Simulation summary

SrBiO3 [P21/c] by AMSET without the carriers' screening of phonons (r2SCAN's bands fitted to HSE06's, with spin-orbit coupling) -> relative contribution of polar optical phonons to hole scattering in the pure crystal at 600 K 97 %, AMSET p-type PF_best/PF_worst at 600 K and the optimal doping for the best axis 1.4, maximum p-type power factor along the best axis at 600 K from AMSET 12.4 μW/(cm K²), AMSET electrical conductivity at 600 K for a hole concentration of 10¹⁹ cm⁻³ 8 S/cm, hole drift mobility μ computed using AMSET at a carrier density of 10¹⁹ cm⁻³ and 600 K 5 cm²/Vs